DFT results

formula	symmetry	theory	remark	result
delta-NbN	-	LAK	-	unit cell volume (Z = 4) 88.34 Å³
lanthanum indium sulfide (La₃In₅S₁₂)	Ia3̄d, no. 230	r²SCAN+rVV10	-	unit cell volume 3994 Å³; number of atoms in the cell 160
Ba(IO₃)₂	P2₁/c, no. 14	r²SCAN+rVV10	-	unit cell volume (18 atoms) 334.4 Å³
GaAlNAs	Pmm2, no. 25	r²SCAN	-	unit cell volume (Z = 1) 64.16 Å³
Zr2Cu	I4/mcm	r²SCAN	-	unit cell volume (12 atoms) 228.1 Å³
intermetallic Ca₂Rh	I4/mmm, no. 139	HSE06	-	unit cell volume 163.8 Å³; number of formula units Z 2
CsCl-type MgO	-	LDA	-	unit cell volume (Z = 1) 17.80 Å³; volume per atom 8.899 Å³
Zn₅As₂S₁₀	C222, no. 21	r²SCAN	-	unit cell volume (34 atoms) 735.1 Å³; volume per atom 21.62 Å³
LiAu(OH)₂	Pccm, no. 49	r²SCAN+D4	-	unit cell volume (12 atoms) 130.2 Å³
cubic perovskite CsCdF₃	-	PBEsol	doubtful	unit cell volume 88.57 Å³; number of formula units Z 1
barium zirconium tin oxide (Ba₄Zr₃SnO₁₂)	P4/mmm, no. 123	PBEsol	-	unit cell volume (Z = 1) 289.3 Å³
intermetallic PtAu₂Hg	Cmm2, no. 35	PBEsol	-	unit cell volume (Z = 2) 137.4 Å³; volume per atom 17.18 Å³
Eu2LuS3	P-3m1	r²SCAN	-	unit cell volume 137.2 Å³; number of formula units Z 1; volume per atom 22.87 Å³
SnPb₃SSe₂Te	Pmm2, no. 25	PBEsol	-	unit cell volume 227.0 Å³; number of atoms in the cell 8; volume per atom 28.38 Å³
intermetallic Rh₅Zn	P4/mmm, no. 123	r²SCAN+D3(BJ)-ATM	-	unit cell volume (Z = 1) 81.33 Å³
strontium platinum germanide (SrPt₄Ge₁₂)	Im3̄, no. 204	r²SCAN	-	unit cell volume 654.5 Å³; number of formula units Z 2; volume per atom 19.25 Å³